DFT results

DFT-HSE06 run on Cd₆Te₅Se (space group Cm) finished: volume of the unit cell (Z = 2) = 821.7 Å³
WC run on HfAuCuIn (space group F4̄3m) finished: volume of the unit cell = 279.7 Å³, number of atoms in the cell = 16, volume per atom = 17.48 Å³
DFT-PBEsol run on Pb₄CdSe₅ (space group I4/m) finished: volume of the unit cell = 544.4 Å³, number of formula units Z = 2
revTPSS run on ordered AlP₀.₇₅As₀.₂₅ (space group P4̄m2) finished: volume of the unit cell (8 atoms) = 169.2 Å³, volume per atom = 21.16 Å³
SCAN+rVV10 run on Cs₂CdGeS₄ (space group I4̄) finished: volume of the unit cell = 479.5 Å³, number of formula units Z = 2
DFT-HSE06 run on SiBrCl₂ (space group C2/m) finished: volume of the unit cell = 660.8 Å³, number of atoms in the cell = 16, volume per atom = 41.30 Å³
SevenNet-0 (machine-learned potential) run on K2TaNbO6 (space group R3m) finished: volume of the unit cell (hexagonal axes) = 401.3 Å³, number of formula units Z = 3
r2SCAN+rVV10 run on ZnHPO₄·H₂O (space group P1̄) finished: volume of the unit cell = 188.0 Å³, number of atoms in the cell = 20
DFT (LDA) run on MgScCuPt (space group P4mm) finished: volume of the unit cell (4 atoms) = 62.64 Å³
DFT-PBE run on LuCo3B2 (space group P6/mmm) finished: volume of the unit cell (6 atoms) = 63.87 Å³
DFT-r2SCAN run on Ba2PrRuO6 (space group C2/m) finished: volume of the unit cell (Z = 2) = 311.4 Å³
DFT-HSE06 run on ordered Mg₀.₂₅Zn₀.₇₅S₀.₅Se₀.₅ (space group R3m) finished: volume of the unit cell (hexagonal axes, 24 atoms) = 533.8 Å³, volume per atom = 22.24 Å³
DFT-r2SCAN run on Li₂O (space group Fm3̄m) finished: volume of the unit cell = 96.36 Å³, number of atoms in the cell = 12
HSEsol run on Pb₃Ge₂HgTe₆ (space group C2/m) finished: volume of the unit cell = 709.2 Å³, number of formula units Z = 2, volume per atom = 29.55 Å³
DFT-r2SCAN run on Cu₂MgGeSe₄ (space group I4̄2m) finished: volume of the unit cell (16 atoms) = 361.9 Å³
DFT-r2SCAN run on Cu₂Zn₈Al (space group C2/m) finished: volume of the unit cell = 302.3 Å³, number of atoms in the cell = 22, volume per atom = 13.74 Å³
DFT-PBE run on Li₂BiNbO₆ (space group R3̄) finished: volume of the unit cell (hexagonal axes) = 358.5 Å³, number of atoms in the cell = 30
MACE-MPA-0 (machine-learned potential) run on LaPtRhGe₂ (space group P4/nmm) finished: volume of the unit cell (10 atoms) = 194.5 Å³, volume per atom = 19.45 Å³
DFT-HSE06 run on AuCuZn2 (space group Pmmn) finished: volume of the unit cell (Z = 2) = 116.4 Å³
GFN1-xTB (tight binding) run on SbGa₃AlP₅ (space group R3m) finished: volume of the unit cell (hexagonal axes) = 692.7 Å³, number of formula units Z = 3
r2SCAN+rVV10 run on Cs₃Tl₂Br₉ (space group P3̄m1) finished: volume of the unit cell (14 atoms) = 492.0 Å³, volume per atom = 35.14 Å³
r2SCAN+rVV10 run on WMoO₆ (space group P1) finished: volume of the unit cell = 107.6 Å³, number of formula units Z = 1
WC run on CsSr₂SbO₅ (space group Immm) finished: volume of the unit cell (18 atoms) = 297.5 Å³
Hartree-Fock+SOC run on LiAlI4 (space group I-4) finished: volume of the unit cell = 624.8 Å³, number of atoms in the cell = 12